Calculated properties

BeMnPaO5 in C2/c by r2SCAN+U -> n-type DOS effective mass 3.2 m₀, conduction-band effective DOS at room temperature 1.4e+20 cm^-3, ΔE to next CB (same spin) 0.21 eV, energy offset to the CBM of the other spin channel 0.71 eV, hole effective mass mp* 3.9 m₀, mdh* 3.7 m₀
Zr2PdN in P63/mmc by PBEsol -> elastic tensor component C33 311.2 GPa, elastic tensor component C44 54.06 GPa, Poisson's ratio (Hill) 0.342, polycrystalline longitudinal sound velocity 5.632 km s⁻¹, polycrystalline transverse sound velocity 2.763 km s⁻¹, elastic Debye temperature θD 372.1 K
Si2N2O in Cmc2_1, B–B defect pair (BSi–BSi) by PBE0 -> complex binding energy for B_Si^{-} + B_Si^{0} ⇌ (B_Si–B_Si)^{-} (energy cost of separating the pair) 0.58 eV, complex binding energy for B_Si^{-} + B_Si^{-} ⇌ (B_Si–B_Si)^{2-} (energy cost of separating the pair) -0.87 eV
Ca2AlBiO6 in Fm-3m by r2SCAN+rVV10 -> V/N 12.0 A^3/atom
juangodoyite Na2Cu(CO3)2 in P2_1/c, at T = 300 K by r2SCAN -> percentage ratio of third-order to harmonic forces under classical thermal sampling 14
C2/m TaSb2 (10-1)/Fm-3m ZrO2 (111) by r2SCAN+rVV10 (remark: this method failed a lab check: work of separation) -> work of interfacial separation 0.31 J m⁻²
SbS2 in P2_1 by r2SCAN+rVV10 -> enthalpy of formation -0.24 eV atom⁻¹
AgInZrS4 in Imma, electrons as charge carriers by HSE06 + spin-orbit coupling -> peak thermoelectric power factor per relaxation time at room temperature for a thermopower magnitude of 100 μV/K or more 2.5 ×10¹⁰ W/(m K² s), peak thermoelectric power factor per relaxation time at 600 K for a thermopower magnitude of 100 μV/K or more 7.1 ×10¹⁰ W/(m K² s)
KGaSnSe4 in I222 by PBE0 -> theoretical bandgap energy 3.54 eV [measured: KGaSnSe4 (γ, cubic, Pa-3): band gap 2.1 eV]
ErPdAl in Pnma by r2SCAN -> imaginary part of the interband dielectric function at 0.5 eV 47, imaginary part of the interband dielectric function at 0.75 eV 36, imaginary part of the interband dielectric function at 1 eV 36, imaginary part of the interband dielectric function at 1.25 eV 36, imaginary part of the interband dielectric function at 1.5 eV 30, imaginary part of the interband dielectric function at 2 eV 18
Tl2VBr4 in Pbam by r2SCAN+U+rVV10 -> effective mass of electrons 0.52 m₀
SrGe3Si4 in R-3m by r2SCAN -> theoretical bandgap energy 0.00 eV